MACE-MPA-0 (machine-learned potential) predicts that Mn2AlSb (space group P21) has a unit cell volume of 121.5 Å³ and a number of atoms in the cell of 8.

PET-OMat-S (machine-learned potential) predicts that Sc3B5N8 (space group Cm) has a unit cell volume of 305.8 Å³ and a number of formula units Z of 2.

HSE06 hybrid DFT gives Co3Ni2 (space group C2/m) (remark: doubtful: the cell isn't fully relaxed) a unit cell volume (10 atoms) of 113.7 Å³.

r2SCAN meta-GGA predicts that TlRhPaS3 (space group Cmcm) has a unit cell volume of 556.1 Å³ and a number of atoms in the cell of 24.

r2SCAN meta-GGA gives Ca2Pd3O5 (space group Cccm) a unit cell volume of 1914 Å³, a number of atoms in the cell of 160 and a volume per atom of 11.96 Å³.

DFT (PBEsol) predicts that MgZr3N4 (space group I4/mmm) has a unit cell volume (Z = 2) of 183.4 Å³ and a volume per atom of 11.46 Å³.

r2SCAN meta-GGA predicts that NaLi2AgI4 (space group I-4) has a unit cell volume of 577.3 Å³ and a number of formula units Z of 2.

DFT (PBEsol) predicts that LaScP2 (space group P4/mmm) has a unit cell volume of 91.04 Å³ and a number of formula units Z of 1.

r2SCAN+rVV10 predicts that Cs2SnI3Cl (space group Immm) has a unit cell volume (14 atoms) of 650.3 Å³ and a volume per atom of 46.45 Å³.

r2SCAN meta-GGA predicts that CuCrO2 (space group R-3m) has a unit cell volume (hexagonal axes, Z = 3) of 129.8 Å³ and a volume per atom of 10.82 Å³.

r2SCAN meta-GGA gives PaOsPO (space group P4/nmm) a unit cell volume of 120.7 Å³ and a number of atoms in the cell of 8.

r2SCAN+rVV10 gives Hf2Se5 (space group P21/m) a unit cell volume of 342.6 Å³ and a number of atoms in the cell of 14.

PET-OMat-S (machine-learned potential) gives fluorite-type PtSn2 a unit cell volume (12 atoms) of 280.6 Å³ and a volume per atom of 23.38 Å³.

r2SCAN meta-GGA gives Gd7Pt2Te2 (space group Imm2) a unit cell volume of 623.5 Å³, a number of atoms in the cell of 22 and a volume per atom of 28.34 Å³.

DFT (PBEsol) predicts that Pb2HfO4 (space group P42/mbc) has a unit cell volume of 499.5 Å³ and a number of atoms in the cell of 28.

PET-OMat-S (machine-learned potential) predicts that La4Co2Si3Ge (space group Cm) has a unit cell volume of 450.4 Å³, a number of formula units Z of 2 and a volume per atom of 22.52 Å³.

DFT (PBEsol) gives HfTiNi2W2 (space group Imm2) a unit cell volume of 181.2 Å³, a number of atoms in the cell of 12 and a volume per atom of 15.10 Å³.

SevenNet-l3i5 (machine-learned potential) predicts that WSiC2 (space group P3m1) has a unit cell volume of 45.96 Å³, a number of formula units Z of 1 and a volume per atom of 11.49 Å³.

MACE-MPA-0 (machine-learned potential) predicts that Nb6VPd (space group I4/mmm) has a unit cell volume (16 atoms) of 277.0 Å³ and a volume per atom of 17.31 Å³.

r2SCAN meta-GGA predicts that hcp Ru (space group P63/mmc) has a unit cell volume (2 atoms) of 27.10 Å³.

MACE-MPA-0 (machine-learned potential) gives Sr2HfPbO6 (space group Fm-3m) a unit cell volume of 594.6 Å³ and a number of formula units Z of 4.

MACE-MPA-0 (machine-learned potential) gives GdCuSi (space group P63/mmc) a unit cell volume (Z = 2) of 115.1 Å³.

mBEEF predicts that TiNbN (space group P4/nmm) has a unit cell volume of 75.59 Å³ and a number of formula units Z of 2.

PET-OMat-S (machine-learned potential) gives Nb2CoNiSi2 (space group R-3m) a unit cell volume (hexagonal axes, Z = 3) of 279.3 Å³.

SCAN predicts that IrSe2 (space group P42/mnm) has a unit cell volume (6 atoms) of 121.5 Å³.

PET-MAD-S 1.6 (machine-learned potential) predicts that PdAg3 (space group Cmmm) has a unit cell volume of 133.7 Å³, a number of atoms in the cell of 8 and a volume per atom of 16.71 Å³.

DFT-LDA predicts that normal spinel Mg2SnO4 has a unit cell volume (Z = 8) of 615.0 Å³.

DFT (PBEsol) predicts that LiPtH (space group P4/mmm) has a unit cell volume (Z = 1) of 30.13 Å³.

r2SCAN+rVV10 predicts that In2SSe2 (space group I41md) has a unit cell volume of 657.1 Å³ and a number of atoms in the cell of 20.

r2SCAN meta-GGA predicts that Ba3WO6 (space group R-3) has a unit cell volume (hexagonal axes, 60 atoms) of 1111 Å³.

DFT (PBEsol) predicts that InGaAsSb (space group P4mm) has a unit cell volume of 100.9 Å³ and a number of formula units Z of 1.

DFT (PBE) predicts that ZrHfSiGe (space group Pmmm) has a unit cell volume of 74.73 Å³, a number of atoms in the cell of 4 and a volume per atom of 18.68 Å³.